Calculated properties

According to r²SCAN, BaAu₄In₂Al (R3̄m) has a real part of the dielectric constant at a wavelength of 633 nm of -6.5 and an ε_2 at 633 nm of 22.
At the r²SCAN level, Ag₃Zn₂ (Immm) shows a real part of the dielectric constant at a wavelength of 633 nm of -16 and an ε_2 at 633 nm of 6.4.
At the r²SCAN level, La₂IrZn₃Ga₄ (P4̄m2) shows a real part of the dielectric constant at a wavelength of 633 nm of -6.7 and an ε_2 at 633 nm of 21.
At the r²SCAN level, CaAu₇Zn₅ (Imm2) shows a real part of the dielectric constant at a wavelength of 633 nm of -20 and an ε_2 at 633 nm of 17.
At the r²SCAN level, BaZnGaGe₂ (I4̄m2) shows a real part of the dielectric constant at a wavelength of 633 nm of 6.9 and an ε_2 at 633 nm of 30.
According to r²SCAN, MnAu (P4/mmm) has a real part of the dielectric constant at a wavelength of 633 nm of -1.2 and an ε_2 at 633 nm of 12.
At the r²SCAN level, TiPt₂Al₂ (Pmmn) shows a real part of the dielectric constant at a wavelength of 633 nm of 2.3 and an ε_2 at 633 nm of 20.
According to r²SCAN, V6Mo5Pd (Immm) has a real part of the dielectric constant at a wavelength of 633 nm of -7.4 and an ε_2 at 633 nm of 32.
According to r²SCAN, Zr₄NiRu (I422) has a real part of the dielectric constant at a wavelength of 633 nm of -0.28 and an ε_2 at 633 nm of 25.
At the r²SCAN level, Ag₅Au (Cmmm) shows a real part of the dielectric constant at a wavelength of 633 nm of -17 and an ε_2 at 633 nm of 1.7.
According to r²SCAN, FeCu4Zn5 (P4/mmm) has a real part of the dielectric constant at a wavelength of 633 nm of -13 and an ε_2 at 633 nm of 12.
According to r²SCAN, Ru₂Ga (I4/mmm) has a real part of the dielectric constant at a wavelength of 633 nm of 8.6 and an ε_2 at 633 nm of 29.
According to r²SCAN, Sr2NiPt3Sn4 (P-4m2) has a real part of the dielectric constant at a wavelength of 633 nm of -7.9 and an ε_2 at 633 nm of 13.
According to r²SCAN, Zr₃C₂ (C2/m) has a real part of the dielectric constant at a wavelength of 633 nm of 3.7 and an ε_2 at 633 nm of 14.
According to r²SCAN, Ca₄Zn₃Ga (R3̄m) has a real part of the dielectric constant at a wavelength of 633 nm of -4.9 and an ε_2 at 633 nm of 11.
According to r²SCAN, Sc6Rh5Al7 (P63/mcm) has a real part of the dielectric constant at a wavelength of 633 nm of -5.5 and an ε_2 at 633 nm of 17.